Formula; Space group; Case; Functional; Result
Dy₂Be₂GeO₇; P4̄2₁m, tetragonal; (101)-oriented surface, Dy-terminated, with O beneath; r2SCAN meta-GGA; outer atoms move out from slab middle (Dy) -0.23 Å
EuMgPb; Pnma, orthorhombic; (101)-oriented surface, Pb-terminated, with Eu beneath; r2SCAN meta-GGA; outer atoms move out from slab middle (Pb) -0.03 Å
Ca₂Mg₂In₂N; I4₁/amd, tetragonal; (101)-oriented surface, Mg-terminated, with CaN, Mg and In beneath; r2SCAN meta-GGA; outer atoms move out from slab middle (Mg) -0.40 Å
LiUN₂; I4₁/amd, tetragonal; (103)-oriented surface, Li-terminated, with a half-occupied layer of N and N beneath; r2SCAN meta-GGA; outer atoms move out from slab middle (Li) -0.49 Å
pyrite-type MgF₂; -; (100)-oriented surface, F-terminated, with Mg beneath; r2SCAN meta-GGA; outer atoms move out from slab middle (F) -0.04 Å
monoclinic Gd2O3; C2/m; (100) surface, ending in half a plane of O over GdO; r2SCAN meta-GGA; outer atoms move out from slab middle (O) -0.38 Å
Zr4NbTe4; I4/m; (310) surface, ending in Te over Zr, Te and Zr; r2SCAN meta-GGA; outer atoms move out from slab middle (Te) -0.01 Å
α-NaFeO2-type KBiSe₂; -; (101̄1)-oriented surface, terminated by a half-occupied layer of K, with Se beneath; r²SCAN+rVV10; outer atoms move out from slab middle (K) -0.09 Å
Be2Sn2As3P; C2; (001) surface, ending in half a plane of P over Be; r2SCAN meta-GGA; outer atoms move out from slab middle (P) 0.00 Å
Co2VSi; Fm-3m; (110) surface, ending in Co2VSi over Co2VSi; r2SCAN meta-GGA; "outer atoms move out from slab middle (Co) -0.15 Å; outer atoms move out from slab middle (V) 0.07 Å; outer atoms move out from slab middle (Si) -0.01 Å"
WMo3; Fm-3m; (110) surface, ending in WMo3 over WMo3; r2SCAN meta-GGA; "outer atoms move out from slab middle (W) -0.11 Å; outer atoms move out from slab middle (Mo) -0.08 Å"
NiGa2O4; P4122; (001) surface, ending in half a plane of Ga over NiGaO4; r²SCAN+U; outer atoms move out from slab middle (Ga) -0.84 Å